DFT results

CsMgAs (P4/nmm)
functional: PET-OMAD-S (machine-learned potential)
ΔH_f: -0.69 eV per atom

Ag₂Sc₂HfS₆ (P3̄1m)
functional: r2SCAN with spin–orbit coupling
remark: The undoped crystal's own electrons and holes change the coefficient by 10 μV/K or more up to 10¹⁸ per cm³ at 900 K, and the second set's often at heavier doping and lower temperature too. Those values hang on the gap, and on giving electrons and holes the same relaxation time. r2SCAN usually makes a gap too narrow. HSE06 gives these bands a gap of 1.82 eV
Seebeck coefficient S_a of the undoped material at 600 K: -163 μV K⁻¹
Seebeck coefficient S_a of the undoped material at 900 K: -100 μV K⁻¹
S_c (undoped, 600 K): 579 μV K⁻¹
S_c (undoped, 900 K): 463 μV K⁻¹